Crystal  Space group  Method  Remark  Result  measured
HgBa2S3  Pnma  r2SCAN  -  density 5.55 g/cm³; energy above competing phases 5 meV/atom; cohesive energy 3.95 eV/atom  density 5.59 g/cm³ (measured density)
C16H24N6O10  P-1  r²SCAN+rVV10  -  electron mass (at 2° from [110]) 5.4 m_e; electron mass (at 12° from [01−1]) 36 m_e  -
Fe45Co25B30 amorphous alloy (at.%)  -  r2SCAN  a learned potential made the glass  density 7.46 g/cm³  -
Hf3Cu2Au  P4mm  r2SCAN  -  magnetisation 0.035 T; spin polarisation at Fermi level 13 %  -